{"compound": "AcMg", "space_group": "No. 221", "method": "Eliashberg theory (on r2SCAN's linear response, with PBEsol's spin-orbit correction)", "product of λ and the phonons' mean square energy [meV²]": 102.8, "logarithmic mean energy of the phonons that couple in r2SCAN, with any correction for spin-orbit coupling [meV]": 8.7}